First-principles data

Ta2W3Mo2 (R-3m)
functional: EAM (force field)
unit-cell volume (hexagonal axes, 21 atoms): 343.5 Å³
volume per atom: 16.36 Å³

mercury zirconium oxide (HgZr<sub>2</sub>O<sub>5</sub>) (Cmcm, no. 63)
functional: HSE
cell volume: 474.9 Å³
number of formula units Z: 4
volume per atom: 14.84 Å³

calcium barium bromide (CaBa<sub>2</sub>Br<sub>6</sub>) (R-3m, no. 166)
functional: DFT-LDA
unit cell volume (hexagonal axes): 942.9 Å³
number of atoms in the cell: 27
volume per atom: 34.92 Å³

Y₃IrI₂Br (P2₁/m)
functional: r2SCAN+rVV10
conventional cell volume (14 atoms): 425.7 Å³

chromium iron oxide (CrFeO<sub>3</sub>) (R-3, no. 148)
functional: GGA-PBE
unit cell volume (hexagonal axes): 300.6 Å³
number of formula units Z: 6

GdCuSnSe<sub>2</sub>S (Cmcm, no. 63)
functional: r²SCAN
unit cell volume (24 atoms): 551.8 Å³

MgBeSi<sub>2</sub>As<sub>3</sub>P (P1, no. 1)
functional: HSE
unit cell volume (Z = 1): 163.2 Å³

WRh intermetallic (P4/mmm, no. 123)
functional: PET-OMat-S (machine-learned potential)
unit cell volume (2 atoms): 29.89 Å³
volume per atom: 14.95 Å³

GaAlPN (Pmm2, no. 25)
functional: DFT-LDA
unit cell volume (4 atoms): 59.73 Å³

HfAuAgZn intermetallic (Imm2, no. 44)
functional: GGA-PBEsol
cell volume V (8 atoms): 135.9 Å³
volume per atom: 16.99 Å³

Mn<sub>4</sub>Fe<sub>8</sub>CoNi<sub>3</sub> intermetallic (I4mm, no. 107)
functional: r²SCAN
unit cell volume: 384.6 Å³
number of atoms in the cell: 32
volume per atom: 12.02 Å³

strontium zirconium vanadium nitride (SrZr<sub>2</sub>VN<sub>5</sub>) (P2<sub>1</sub>/c, no. 14)
functional: r2SCAN+rVV10
unit-cell volume (Z = 4): 502.6 Å³